DFT results

Crystal  Symmetry  Method  Remark  Result  experimental value
PdRhV  I4mm  r²SCAN  -  shear modulus 83.1 GPa; Young's modulus 219 GPa; Poisson ratio 0.32; density 10.3 g/cm³; hydrostatic bulk modulus 200 GPa; universal anisotropy index 0.90  -
rock salt AgCl  -  PBE0  -  Debye temperature 150 K  Debye temperature 183 K (298 K, calorimetric, room temperature fit)
LaRuF6  Fm-3m  r²SCAN  has imaginary modes; without LO-TO splitting  highest zone-center phonon 622 cm-1  -
pyrite CoS2(100)/tetragonal AlInP2(001) [zincblende (100)] interface  -  r2SCAN+rVV10  -  shortest distance across 2.62 Å; interface dipole 0.50 eV  -
PuFePb2O8  Cmmm  r2SCAN+U  -  magnetic moment 0.00 μB/atom  -
BaSmCuO2(BO3)  P4bm  r2SCAN+U  -  electrons per atom (filled shells, B 2p) 1.0; band centre from the valence band top (filled shells, B 2p) -4.81 eV; electrons per atom (filled shells, O 2p) 5.1; band centre from the valence band top (filled shells, O 2p) -2.85 eV  -
Mn3La2SrO9  P-3m1  r2SCAN+U  -  elastic constant (C11) 328 GPa; elastic constant (C12) 115 GPa; elastic constant (C13) 114 GPa; elastic constant (C33) 327 GPa; elastic constant (C44) 101 GPa; elastic constant (C14) 3.1 GPa  -
TcMg2NaN4  Pmn21  r²SCAN  -  energy above hull 0.0 meV/atom; cohesive energy 4.38 eV/atom; density 3.46 g/cm³  -